Calculated properties

At the GGA-PBE level, orthorhombic Ra2Pd2Ag [#71] shows a total spin moment of 0.00 μB per formula unit.

At the r2SCAN+rVV10 level, rhombohedral Bi2F9 [#148] shows a net magnetic moment per f.u. of 0.00 μB.